{"compound": "Bi₈SiF₆", "space_group": "C2/c", "method": "r2SCAN", "unit cell volume [Å³]": 1487, "number of formula units Z": 4, "volume per atom [Å³]": 24.79}
{"compound": "C₉H₆INO", "space_group": "P2₁/c", "method": "r²SCAN+rVV10", "unit cell volume [Å³]": 810.7, "number of atoms in the cell": 72}
{"compound": "CsK₄ReO₆", "space_group": "C2/m", "method": "r2SCAN", "unit cell volume [Å³]": 425.5, "number of formula units Z": 2, "volume per atom [Å³]": 17.73}
{"compound": "CaSiO₂", "space_group": "P1̄", "method": "r2SCAN", "unit cell volume [Å³]": 703.7, "number of formula units Z": 12}
{"compound": "CaCo₂SiSb", "space_group": "Fmm2", "method": "r2SCAN", "unit cell volume (20 atoms) [Å³]": 340.6, "volume per atom [Å³]": 17.03}
{"compound": "NbMoSSe₃", "space_group": "P3m1", "method": "PBE+D3(BJ)", "unit cell volume (Z = 1) [Å³]": 118.3, "volume per atom [Å³]": 19.71}
{"compound": "A15 Ti₃Sb", "method": "PET-OMat-S (machine-learned potential)", "unit cell volume (8 atoms) [Å³]": 142.0}
{"compound": "CsAuZnSe₂", "space_group": "Cmme", "method": "MACE-MPA-0 (machine-learned potential)", "unit cell volume (20 atoms) [Å³]": 627.6, "volume per atom [Å³]": 31.38}
{"compound": "Na2CdSbH", "space_group": "P4/mmm", "method": "PET-MAD-S 1.6 (machine-learned potential)", "unit cell volume [Å³]": 97.10, "number of formula units Z": 1}
{"compound": "C1b MnPtSb", "method": "LDA", "unit cell volume (Z = 4) [Å³]": 224.8}
{"compound": "RhPd3Si2", "space_group": "P-62m", "method": "r2SCAN", "unit cell volume (Z = 3) [Å³]": 252.0}
{"compound": "AlIn₃Ga₂Se₄S₂", "space_group": "Cm", "method": "PET-OMat-S+D3(BJ) (machine-learned potential)", "unit cell volume (Z = 2) [Å³]": 622.2}